{"compound": "LaAg5Al7", "space_group": "Imm2", "method": "r2SCAN meta-GGA", "interband ε2 (0.5 eV)": 58, "interband ε2 (0.75 eV)": 44, "interband ε2 (1 eV)": 33, "interband ε2 (1.25 eV)": 32, "interband ε2 (1.5 eV)": 34, "interband ε2 (2 eV)": 31}
{"compound": "In3Sr", "space_group": "No. 59", "method": "r2SCAN meta-GGA", "interband ε2 (3 eV)": 15, "interband ε2 (5 eV)": 2.8}